CsSnH (#40), [010]–[100] shear strain: +0.75% | PBEsol | wavenumber of the lowest-lying optical phonon at the Brillouin zone centre (negative if imaginary) 39.75 cm^-1
Ga4Sb3As (#121), antimony-on-gallium antisite (Sb_Ga) | r²SCAN+rVV10 with HSE06 band edges | zero-phonon line for electron capture in charge state +2 0.59 eV | relaxation energy E_rel (electron capture, initial charge +2) 0.14 eV | ⟨ħω⟩ (e⁻ capture, initial q = +2) 19 meV | HR factor S, lower limit (e⁻ capture, charge state +2) 7.6 | classical activation energy for non-radiative electron capture by a centre of charge +2 0.34 eV | peak emission energy Eem for electron capture at charge +2 (if radiative) 0.44 eV
ScAlPAs (Cm) | PBEsol | optical transition energy (median) 2.068 eV
Pd2CuAu (#123) | r2SCAN | Re εr at 633 nm wavelength -9.1 | optical dielectric constant (imaginary part, 633 nm) 17
Ca4Cu2Au5 (#10) | r2SCAN | Fermi-level density of states g(EF) in the presence of SOC 0.33 per eV per atom
La2OsRu2Ni (#12) | r2SCAN | mass density 10.98 g/cm³ | mean nearest-neighbour distance 2.713 angstrom | cell length a 8.658 angstrom | b 5.646 angstrom | unit cell dimension c 5.363 angstrom | interaxial angle β in the conventional cell 122.8 degrees
LuCdPO (R-3m) | MACE-MPA-0 (machine-learned potential) | c44 48.85 GPa | νH 0.333 | polycrystalline longitudinal sound velocity 4.669 km s⁻¹ | transverse sound velocity vt of the polycrystalline aggregate 2.337 km s⁻¹ | θD from the mean sound velocity 298.8 K
Zr5TaRh6 (#12) | r2SCAN | plasma frequency ωp 3.56 eV | √⟨v_F²⟩ 4.36 ×10⁵ m/s | ρλ 17.9 ×10⁻¹⁶ Ω m² | lowest plasma frequency ωp 2.26 eV | plasma frequency along the direction where it is highest 4.57 eV | ρλ along the most favorable axis 11.0 ×10⁻¹⁶ Ω m²
NaBO2 (sodium metaborate) (#167) | r2SCAN | maximum phonon wavenumber 1589 cm^-1 | mean phonon frequency 527 cm^-1 | equivalent Debye temperature for the first phonon frequency moment 1011 K | maximum phonon gap width Δω_max 188 cm^-1 | zero-point energy (ZPE) 98.0 meV per atom | cv at 298 K 0.977 J/(g K)
InGaZnO4 (IGZO) (#10), nitrogen at the oxygen position complexed with interstitial hydrogen (N_O–H_i), ordered alloy phase | PBE0 (remark: N_O–H_i(+5) may not be converged; N_O(+4) may not be converged) | binding energy (energy released on pairing) for N_O⁺⁴ + H_i⁺¹ → (N_O–H_i)⁺⁵ -1.48 eV
Ba2MgRh2 (#71) | r2SCAN | imaginary part of the interband dielectric function at 3 eV 14 | imaginary part of the interband dielectric function at 5 eV 4.2
La9In2Al (#123) | r2SCAN | magnetic polarization J 0.058 T | P(EF) 14 %
CsNaPbCl6 (P312) | r²SCAN+rVV10 | E_hull 69 meV per atom | energy of cohesion 2.95 eV/atom | mass density 3.05 g/cm³ | E_form (SOC) -1.494 eV/atom
Ba3Sr2Al5Sn (#187) | r2SCAN | Re εr at 633 nm wavelength 1.0 | optical dielectric constant (imaginary part, 633 nm) 22
InGa7As8 (#216), interstitial zinc (Zn_i) | a hydrogen-like model (on r²SCAN's band mass) (remark: a hydrogen-like estimate) | depth ΔE of the deepest defect level from the closer of Ec and Ev 0.02 eV
film of orthorhombic Cu3Ge(001) on tetragonal Zr3Te(110) | r²SCAN+rVV10 | work per unit area to separate the interface into two free surfaces 3.79 J/m2 | shortest film–substrate distance 2.65 angstrom | work function of the film minus that of the substrate 1.15 eV
Li2P2Se6 (#12) | r2SCAN | 3p-projected electron count per P site in the occupied bands 3.0 | 4p-projected electron count per Se site in the occupied bands 4.5 | centre of gravity of the occupied Se 4p states with respect to the top of the valence band -2.40 eV
Yb(OH)2Cl (#62) | HSE06 | ion-clamped dielectric constant 3.29 | index of refraction (n) 1.81 | birefringence magnitude 0.059 | normal-incidence reflectivity from ε∞ 0.084 | electronic contribution to the polarizability 7.00 Å³ per formula unit
L12 PtPd3 | PBEsol | near-Fermi-level density of states (DOS, window half-width ≈ 0.4 eV) 1.618 states/eV per atom
IrGe2 (Cmce) | r2SCAN | formation energy from the elements -0.2 eV/atom
Cr3Si-type Mo3Sn | r2SCAN | superconducting gap Δ 0.19 meV | spread in the pairing gap Δ 39 % | London length λL 45 nm | coherence length in the superconducting state 420 nm | electronic heat capacity coefficient renormalised by electron-phonon coupling 7.8 mJ/(K² mol of formula units) | sum of the spin-up and spin-down DOS at the Fermi energy 0.56 per eV per atom
La2Mo2C3 (#12) | SevenNet-l3i5 (machine-learned potential) | formation energy from the elements -0.3 eV/atom
AgTa(PO4)2 (#12) | r2SCAN (remark: has imaginary modes; without LO-TO splitting) | highest phonon wavenumber at q = 0 (without LO–TO splitting) 1268 cm^-1
CaCuFeGe2 (#119) | PBEsol (remark: not the ground state) | near-Fermi-level density of states (DOS, window half-width ≈ 0.2 eV) 0.699 states/eV per atom | spin polarization near the Fermi level -31.17 % | maximum atom-resolved spin moment 1.963 Bohr magnetons